Computed values

| formula | space group | system | functional | result |
|---|---|---|---|---|
| Nb2 Pd1 Pt5 | C222 | - | DFT-r2SCAN | formation energy from the elements -0.68 eV atom⁻¹ |
| I4/mmm indium(110)/Pnma palladium monosilicide (111) junction | - | - | r²SCAN+rVV10 | work of separation per unit area 1.92 J/m^2; shortest interatomic distance across the interface 2.69 angstrom; interfacial contact potential -0.441 eV |
| Ba12P6N | R-3 | - | r²SCAN+rVV10 | P-site Vzz -1.25 ×10²¹ V/m²; EFG asymmetry (P) 0.67; N-site Vzz 1.27 ×10²¹ V/m²; EFG asymmetry (N) 0.00; abs(CQ) for N 0.627 MHz; highest ν_NQR(N) 0.470 MHz |
| Cl2 Nb1 Se2 | P-1 | Mo_Nb | r²SCAN+rVV10, against HSE06's band edges | EC − ED 1.33 eV; acceptor energy level EA measured from the top of the valence band 1.73 eV; ionization energy of the deepest defect level, measured from the nearer band edge 0.54 eV |
| Al1 B3 Ga1 N5 | R3m | +1.5% equibiaxial strain in (0001), other strain components zero | DFT-PBEsol | lowest q = 0 optical phonon frequency ν_opt (minus sign if imaginary) 127.0 1/cm; average high-frequency dielectric constant 5.129; n_avg (long-wavelength limit, mean over directions) 2.265; birefringence n∥ − n⊥ relative to the optic axis -0.009 |
| Ag2 F6 Rb3 | I4/mmm | - | DFT-r2SCAN | wavelength of the reflectance dip 520 nm; reflectance R(λ_dip) 2 % |
| Sn2PtSe6 | P-31m | +0.75% biaxial strain in the (0001) plane | r²SCAN+rVV10 | V/N 25.4 Å3/atom |
| alpha-arsenic triselenide | - | electrons in the conduction band | HSE06 + spin-orbit coupling | thermoelectric power at 900 K and a carrier density of 1e+18 cm⁻³ -724 μV/K; thermoelectric power at 900 K and a carrier density of 1e+19 cm⁻³ -526 μV/K; thermoelectric power at 900 K and a carrier density of 1e+20 cm⁻³ -327 μV/K; thermoelectric power at 900 K and a carrier density of 1e+21 cm⁻³ -133 μV/K |